Simulation summary

| Formula | Space group | Method | Result | measured |
|---|---|---|---|---|
| Sc2Mn3Co | Cmcm | DFT (r2SCAN) | energy above hull 33 meV/atom; cohesive energy 3.90 eV/atom; states at Fermi level 0.65 per eV per atom; unenhanced Sommerfeld coefficient 9.18 mJ/(mol K²); density 5.54 g/cm³ | - |
| RbNpO3 | Pm-3m | DFT (r2SCAN) | energy above hull 53 meV/atom; cohesive energy 5.67 eV/atom; states at Fermi level 0.11 per eV per atom; unenhanced Sommerfeld coefficient 1.30 mJ/(mol K²); density 7.69 g/cm³; formation energy with spin-orbit coupling -2.982 eV/atom | - |
| Fe5Co2 | I4/mmm, no. 139 | DFT (r2SCAN) | energy above hull 59 meV/atom; cohesive energy 4.77 eV/atom; states at Fermi level 0.42 per eV per atom; unenhanced Sommerfeld coefficient 6.93 mJ/(mol K²); density 8.19 g/cm³ | - |
| Sc2Co2Ge | C2/c, no. 15 | DFT (r2SCAN) | energy above hull 103 meV/atom; cohesive energy 4.74 eV/atom; states at Fermi level 0.39 per eV per atom; unenhanced Sommerfeld coefficient 4.55 mJ/(mol K²); density 5.95 g/cm³ | - |
| WC-type NbN | - | DFT (r2SCAN) | energy above hull 6 meV/atom; cohesive energy 6.94 eV/atom; states at Fermi level 0.08 per eV per atom; unenhanced Sommerfeld coefficient 0.40 mJ/(mol K²); density 8.17 g/cm³ | NbN (phase not stated): cohesive energy 7.51 eV per atom, Sommerfeld coefficient 2.6 mJ/(mol K²) (low-temperature specific heat); NbN (δ, cubic, B1 (rock-salt), Fm-3m): density 8.47 g/cm³ (calculated from X-ray lattice constants) |
| La2Cu3In5 | Ibam, no. 72 | DFT (r2SCAN) | energy above hull 13 meV/atom; cohesive energy 3.59 eV/atom; states at Fermi level 0.42 per eV per atom; unenhanced Sommerfeld coefficient 9.9 mJ/(mol K²); density 7.63 g/cm³ | - |
| Ti4Zn3Ga | Pmmm, no. 47 | DFT (r2SCAN) | energy above hull 8 meV/atom; cohesive energy 3.59 eV/atom; states at Fermi level 0.45 per eV per atom; unenhanced Sommerfeld coefficient 8.48 mJ/(mol K²); density 6.15 g/cm³ | - |
| Ra2AcIrO6 | C2/m, no. 12 | DFT (r2SCAN) | energy above hull 0.0 meV/atom; cohesive energy 5.49 eV/atom; states at Fermi level 0.36 per eV per atom; unenhanced Sommerfeld coefficient 8.4 mJ/(mol K²); density 9.52 g/cm³; formation energy with spin-orbit coupling -2.443 eV/atom | - |
| PdPt5Ag2 | I4/mmm, no. 139 | DFT (r2SCAN) | energy above hull 52 meV/atom; cohesive energy 4.78 eV/atom; states at Fermi level 1.13 per eV per atom; unenhanced Sommerfeld coefficient 21.36 mJ/(mol K²); density 17.18 g/cm³; formation energy with spin-orbit coupling 0.005 eV/atom | - |
| KPu2F6 | I4/mmm, no. 139 | r2SCAN+U | energy above hull 22 meV/atom; states at Fermi level 0.69 per eV per atom; unenhanced Sommerfeld coefficient 14.67 mJ/(mol K²); density 7.01 g/cm³; states at Fermi level with spin-orbit coupling 0.81 per eV per atom | - |
| WNi2RhPt2 | Pmc2_1, no. 26 | DFT (r2SCAN) | energy above hull 80 meV/atom; cohesive energy 5.82 eV/atom; states at Fermi level 0.83 per eV per atom; unenhanced Sommerfeld coefficient 11.70 mJ/(mol K²); density 16.22 g/cm³; formation energy with spin-orbit coupling -0.129 eV/atom | - |
| CrPd14Te | P4/mmm, no. 123 | DFT (r2SCAN) | energy above hull 25 meV/atom; cohesive energy 4.05 eV/atom; states at Fermi level 1.15 per eV per atom; unenhanced Sommerfeld coefficient 43.5 mJ/(mol K²); density 11.36 g/cm³; formation energy with spin-orbit coupling -0.095 eV/atom | - |
| Cu2InAl3 | P-4m2, no. 115 | DFT (r2SCAN) | energy above hull 53 meV/atom; cohesive energy 3.63 eV/atom; states at Fermi level 0.26 per eV per atom; unenhanced Sommerfeld coefficient 3.66 mJ/(mol K²); density 5.28 g/cm³ | - |
| Na3Ag2Cl6 | R-3m, no. 166 | r2SCAN+rVV10 | energy above hull 46 meV/atom; cohesive energy 3.02 eV/atom; states at Fermi level 0.63 per eV per atom; unenhanced Sommerfeld coefficient 16.3 mJ/(mol K²); density 3.43 g/cm³ | - |
| Tl5GeTe4Br2 | Amm2, no. 38 | r2SCAN+rVV10 | energy above hull 90 meV/atom; cohesive energy 2.80 eV/atom; states at Fermi level 0.15 per eV per atom; unenhanced Sommerfeld coefficient 4.2 mJ/(mol K²); density 6.78 g/cm³; formation energy with spin-orbit coupling -0.346 eV/atom | - |
| K3Cu2InF9 | C2/m, no. 12 | DFT (r2SCAN) | energy above hull 52 meV/atom; cohesive energy 3.90 eV/atom; states at Fermi level 0.09 per eV per atom; unenhanced Sommerfeld coefficient 3.3 mJ/(mol K²); density 4.05 g/cm³ | - |